First-principles data

At the LDA level, SiC in P-6m2 shows a volume of the conventional unit cell of 17.83 Å³ and a number of formula units Z of 1. According to LDA, La2Ni3Ge in P-6m2 has a volume of the conventional unit cell (Z = 1) of 113.3 Å³.